* Cs(NH3)2NH2 (C2221): HSE06 calculated band gap 3.61 eV
* TiLiNa2F6 (#14): HSE06 calculated band gap 3.34 eV
* CaLa3Sb4 (Pm-3m): r²SCAN+rVV10 calculated band gap 0.00 eV
* Ni8Ge2Si (#71): HSE06 calculated band gap 0.00 eV
* ZnC4H4S4 (#5): MGGAC calculated band gap 2.88 eV
* LiAg9 (#123), on the lattice of Ag9Cu: HSE06 calculated band gap 0.00 eV
* Cu2ScYSi2 (#164): HSE06 calculated band gap 0.00 eV
* CoV7(100) (#139), 8.2 Å film: HSE06 calculated band gap 0.00 eV
* MgO (Fm-3m), +1.5% uniaxial strain along [111], other dimensions held: GLLB-SC calculated band gap 8.17 eV; vs experiment: unstrained MgO (magnesia, Fm-3m): band gap = 7.8 eV
* MoZrHfS6 (#149): HSE06+D3(BJ) calculated band gap 0.00 eV
* orthorhombic NiGe, -2% biaxial strain in the (001) plane: r²SCAN calculated band gap 0.00 eV
* CoCN2 (P63/mmc): LDA calculated band gap 0.00 eV
* PrH3 (#12): PBEsol (remark: 4f levels left out) calculated band gap 0.87 eV
* RbSrNpCl6 (P-31c): HSE06 calculated band gap 3.88 eV
* BaCu2SnGe (I4mm): HSE06 calculated band gap 0.00 eV
* SnCu5 (#12), on the lattice of Pt5Sn: PBEsol calculated band gap 0.00 eV; vs experiment: unstrained SnCu5 (phase not stated): band gap = 0 eV (metallic, no gap)